Simulation summary

Fm-3m Cu(110) on F-43m SiC(110) / r²SCAN+rVV10 / shortest interatomic distance across the interface 2.08 Å / interface dipole barrier -0.683 eV